Compound, Space group, Theory, Result
TiNbPd2, P4/mmm, r²SCAN+SOC, cell volume V 62.73 Å³; number of atoms in the cell 4; volume per atom 15.68 Å³
La6Ru2Zn, C2/m, MACE-MPA-0 (machine-learned potential), unit cell volume (Z = 2) 515.4 Å³